Q: What does r²SCAN give for La2RhSi2 in C2/m?
A: The bulk modulus is 74 GPa.

Q: What does r²SCAN+rVV10 give for the KMgAs(0 0 1) surface in P4/nmm?
A: The surface ionization energy is 2.1 eV.

Task: estimate the r²SCAN+rVV10 result for NaPaBr6 in C2/m.
Answer: energy of formation -1.6 eV/atom

Q: What does r²SCAN+rVV10 give for InAlSn3N4 in Pc?
A: The calculated band gap is 0.0 eV.

Q: What does PBEsol+DMFT give for Rh3Ge2 in P-3m1?
A: The largest lasting moment of a d shell in the paramagnet is 0.035 μB, the largest instantaneous moment of a d shell is 1.179 μB and the mass enhancement of the quasiparticles is 1.098.

Q: What does HSE give for interstitial Mg in MgPd2PtO6 in Cmmm (remark: further charges may be stable)?
A: The transition level above valence band (+2/+1) is 0.40 eV, the transition level below conduction band (+2/+1) is 0.09 eV, the transition level above valence band (+1/0) is 0.47 eV and the transition level below conduction band (+1/0) is 0.02 eV.

Q: What does r²SCAN give for ZrO2 in Pca21?
A: The depth of the self-trapped electron's level is 0.97 eV, the electron self-trapping energy is 0.28 eV and the depth of the level of an electron self-trapped on Zr is 0.97 eV.

Task: estimate the r²SCAN+U+rVV10 result for CrBr2F2 in Cmmm.
Answer: energy above hull 119 meV/atom and density 4.25 g/cm³

Q: What does r²SCAN give for Cs3Y(BO3)2 in P-3m1?
A: The mean electron mass is 0.64 m_e.

Task: estimate the r²SCAN+U result for TlNiTeO6 in P42nm.
Answer: energy above hull 120 meV/atom, density 7.53 g/cm³ and formation energy with spin-orbit coupling -0.940 eV/atom

Q: What does r²SCAN give for the (112) surface of HfCuGe2 in P4/nmm?
A: The surface energy is 1.5 J/m2.

Q: What does r²SCAN+rVV10 give for P42/mnm TaO2(100) on I4/mmm BaO2(001) (remark: this method failed a lab check: work of separation)?
A: The work of separation is 0.36 J/m².

Task: estimate the HSE result for AgZn2O(BO3) in P21/c.
Answer: calculated band gap 2.7 eV

Task: estimate the r²SCAN result for Ti4NiBi2 in I4/mcm.
Answer: largest spin moment within a sphere 0.50 μB and best other order less best altermagnet -10 meV per magnetic atom

Q: What does LDA give for NbWS2Se2 in Pm?
A: The density of states within about 0.4 eV of the Fermi level is 0.383 states/eV per atom.

Task: estimate the r²SCAN result for MgBe2(PO4)2 in P-31c.
Answer: volume 10 Å³/atom

Task: estimate the r²SCAN+rVV10 result for non-crystalline Ga0.79Ge0.21O1.6 (remark: a learned potential made the glass).
Answer: density 5.00 g/cm³

Task: estimate the r²SCAN result for La2ScPt4Al3 in P-4m2.
Answer: elastic constant (C11) 145 GPa, elastic constant (C12) 85.6 GPa, elastic constant (C13) 105 GPa, elastic constant (C33) 156 GPa, elastic constant (C44) 30.2 GPa and elastic constant (C66) 9.6 GPa

Task: estimate the r²SCAN+rVV10 with HSE06 band edges result for S on N's site in C6H5Cu2N5 in P21/c (site 4e at 0.29 0.06 0.78) (remark: further charges may be stable).
Answer: transition level above valence band (+1/0) 1.42 eV and transition level below conduction band (+1/0) 1.58 eV

Q: What does PET-OMat-S (machine-learned potential) give for AgCd2AlO4 in I-42m?
A: The shear modulus (Hill average) is 23.00 GPa, the Young's modulus (Hill average) is 64.06 GPa, the elastic constant C11 is 127.4 GPa, the elastic constant C12 is 97.34 GPa, the elastic constant C13 is 88.88 GPa and the elastic constant C33 is 104.1 GPa.

Q: What does r²SCAN give for Ag3Au12Sb in P4/mmm?
A: The nearest neighbours (Ag–Au) is 2.90 Å, the nearest neighbours (Au–Au) is 2.90 Å and the nearest neighbours (Au–Sb) is 2.93 Å.

Task: estimate the r²SCAN+rVV10 result for Sc4BiSbTe2 in P2/m.
Answer: plasma frequency 3.88 eV, rms Fermi velocity 5.24 ×10⁵ m/s, resistivity times mean free path 18.0 ×10⁻¹⁶ Ω m², lowest plasma frequency 3.79 eV, highest plasma frequency 3.97 eV and resistivity times mean free path along best axis 17.4 ×10⁻¹⁶ Ω m²

Task: estimate the r²SCAN+rVV10 result for RbZnScCl6 in P-31c.
Answer: hole mass (in the ab plane) 4.6 m_e

Task: estimate the r²SCAN with spin–orbit coupling result for MgHf2Co3 in P4/mmm.
Answer: orbital moments (spins along a, Hf) -0.006 μB

Q: What does r²SCAN with HSE06 band edges give for P on the Si site (P_Si) in Ga4SiO8 in C2/m (growth conditions most conducive to defect formation)?
A: The formation energy with Fermi level at valence band top (charge +1) is -1.75 eV and the formation energy with Fermi level at valence band top (charge -1) is 6.36 eV.

Q: What does N12 give for the RbAlS2(1 1 0) surface in Ama2 (13.1-Å-thick slab)?
A: The surface electron affinity is 2.2 eV.

Task: estimate the r²SCAN result for Hf3Ni4Sb2As2 in I-42m.
Answer: elastic constant (C11) 224 GPa, elastic constant (C12) 74.0 GPa, elastic constant (C13) 82.4 GPa, elastic constant (C33) 211 GPa, elastic constant (C44) 67.1 GPa and elastic constant (C66) 72.5 GPa

Task: estimate the r²SCAN result for CaAl3Si in I4mm.
Answer: field gradient Vzz (Ca) -0.09 ×10²¹ V/m², field gradient's asymmetry (Ca) 0.97, quadrupole coupling size (Ca) 0.090 MHz, highest NQR line (Ca) 0.017 MHz, field gradient Vzz (Si) -0.24 ×10²¹ V/m² and field gradient's asymmetry (Si) 0.26

Task: estimate the r²SCAN+rVV10 result for Ba4Be3SiO6N2 in Pmna.
Answer: energy of formation -2.6 eV/atom

Q: What does r²SCAN give for CrFeRh14 in P4/mmm?
A: The states at the Fermi level is 1.12 per eV per atom.

Q: What does HSE give for an aluminum–arsenic divacancy (V_Al–V_As) in zinc-blende aluminum arsenide (remark: another spin is within 0.1 eV)?
A: The net spin moment (charge +2) is 2 μB.

Task: estimate the r²SCAN with HSE06 band edges result for a P vacancy (V_P) in Li3P7 (trilithium heptaphosphide) in P212121 (site 4a: 0.03 0.94 0.57) (remark: further charges may be stable).
Answer: zero phonon line (hole capture at charge 0) 1.28 eV, relaxation energy (hole capture at charge 0) 0.33 eV, mean phonon energy (hole capture at charge 0) 43 meV, lower bound on the Huang Rhys factor (hole capture at charge 0) 7.8, classical barrier to nonradiative capture (hole capture at charge 0) 0.67 eV and emission peak if radiative (hole capture at charge 0) 0.94 eV